DFT results

Compound & Symmetry & Method & Result \\
\hline
cubic SrSnO3 & Pm-3m & PBEsol & cell volume (Z = 1) 66.92 Å³ \\
RbCl3 & Pnma & r2SCAN+rVV10 & unit cell volume 464.0 Å³; number of formula units Z 4 \\
Ti2MoNi & P4/mmm & r2SCAN & cell volume 58.32 Å³; number of formula units Z 1; volume per atom 14.58 Å³ \\
LaPt$_2$B$_2$ & Fddd, orthorhombic & r2SCAN & volume of the unit cell (Z = 8) 641.6 Å³ \\